Q: What does DFT (r2SCAN) give for orthorhombic Sr₂PtGa₃ [Fmmm]?
A: The interband ε2 (3 eV) is 4.2 and the interband ε2 (5 eV) is 4.6.

Q: What does DFT (r2SCAN) give for hexagonal NbVCP [P6₃mc]?
A: The resistivity times mean free path along worst axis is 13.4 ×10⁻¹⁶ Ω m².